Experimental results

[experimental] Ru (P63/mmc, A3): Sommerfeld coefficient = 2.8 mJ/(mol K²)
[experimental] CaAl2Si2 (CaAl2Si2 type): Sommerfeld coefficient = 0.52 mJ/(mol K²)
[experimental] NbC0.828 (powder, pressed powder heated in He at 1700 C): Sommerfeld coefficient = 2.16 mJ/(mol K²)
[experimental] CeSn3 (polycrystal, cubic, low-temperature value, zero field): Sommerfeld coefficient = 70 mJ/(mol K²)
[experimental] Au (rough value): Sommerfeld coefficient = 0.669 mJ/(mol K²)
[experimental] Sr2RuO4 (I4/mmm, K2NiF4 type): Sommerfeld coefficient = 38.01 mJ/(mol K²)
[experimental] U0.98Th0.02Al2 (Fd-3m, C15 Laves, from fit with spin-fluctuation term): Sommerfeld coefficient = 147 mJ/(mol K²)
[experimental] Ni (total heat capacity below 5 K, essentially electronic): Sommerfeld coefficient = 7.3 mJ/(mol K²)
[experimental] Ti: Sommerfeld coefficient = 3.3 mJ/(mol K²)
[experimental] MoC0.64 (η, hexagonal): Sommerfeld coefficient = 3.79 mJ/(mol K²)
[experimental] Ga (low-temperature linear term, rough value): Sommerfeld coefficient = 0.628 mJ/(mol K²)
[experimental] Re (P63/mmc, hcp): Sommerfeld coefficient = 2.3 mJ/(mol K²)